Computed values

compound  symmetry  method  remark  result
Tl2MoI6  R-3  r2SCAN+rVV10  -  unit-cell volume (hexagonal axes) 1015 Å³; number of atoms in the cell 27; volume per atom 37.61 Å³
Sn3Sr2BaO9  P-3m1, No. 164  PBE+D3(BJ)  -  unit-cell volume 212.9 Å³; number of atoms in the cell 15
Ir2ZnAl  P42/mmc  DFT (PBEsol)  -  unit-cell volume (16 atoms) 213.4 Å³; volume per atom 13.34 Å³
MnCdTe2  Cm, No. 8  DFT (r2SCAN)  -  unit-cell volume 267.4 Å³; number of formula units Z 2
Zn2Pt2Rh2NbTa  C222, No. 21  DFT (r2SCAN)  -  unit-cell volume (16 atoms) 237.9 Å³
InNaTe2  I4/mcm, No. 140  hybrid DFT (HSE06)  -  unit-cell volume (16 atoms) 505.6 Å³; volume per atom 31.60 Å³
Y3Ni  Pnma  DFT (r2SCAN)  -  unit-cell volume (Z = 4) 426.6 Å³
InTaS2  P-6m2, No. 187  DFT (PBE)  -  unit-cell volume (Z = 1) 86.75 Å³
InPO4  Pnma  hybrid DFT (HSE06)  -  unit-cell volume (Z = 4) 300.5 Å³
Th2BaS5  P21/c, No. 14  r2SCAN+rVV10  -  unit-cell volume (Z = 4) 798.1 Å³; volume per atom 24.94 Å³
PbCa2I6  P-31m, No. 162  rev-vdW-DF2  -  unit-cell volume (Z = 1) 367.8 Å³; volume per atom 40.87 Å³
PdCoRu2Si8  P2/m, No. 10  DFT (PBE)  -  unit-cell volume 180.1 Å³; number of atoms in the cell 12
Ru7Cu  Fm-3m  DFT (r2SCAN)  -  unit-cell volume (Z = 4) 428.2 Å³
SrZnBiH  P3m1  optPBE-vdW  -  unit-cell volume (4 atoms) 92.78 Å³; volume per atom 23.20 Å³
ZnCu  R-3m, No. 166  DFT (PBEsol)  -  unit-cell volume (hexagonal axes) 74.13 Å³; number of formula units Z 3
Ga3InPd4Y2  P-4m2, No. 115  DFT (r2SCAN)  -  unit-cell volume 189.4 Å³; number of formula units Z 1
Na3CuO2  R-3c  DFT (PBE)  -  unit-cell volume (hexagonal axes) 548.2 Å³; number of formula units Z 6; volume per atom 15.23 Å³
WMo4S10  Cm  rVV10  -  unit-cell volume (30 atoms) 554.6 Å³; volume per atom 18.49 Å³
CoGeN2  P63/mmc, No. 194  WC  -  unit-cell volume 81.76 Å³; number of atoms in the cell 8
BeCdS2  Pna21, No. 33  r2SCAN+rVV10  -  unit-cell volume (16 atoms) 302.7 Å³; volume per atom 18.92 Å³
AuAg3Co3Rh  P-4m2, No. 115  DFT (r2SCAN)  doubtful: it relaxed to a cell whose proportions differ from the given one's by over 8%  unit-cell volume (Z = 1) 119.3 Å³
BiMnO3  R3m  DFT (PBE)  -  unit-cell volume (hexagonal axes) 194.6 Å³; number of formula units Z 3
HgCs2Br4  Pnma, No. 62  r2SCAN+rVV10  -  unit-cell volume 1098 Å³; number of atoms in the cell 28
double perovskite TaLa2LiO6  -  DFT (r2SCAN)  -  unit-cell volume (Z = 2) 258.6 Å³; volume per atom 12.93 Å³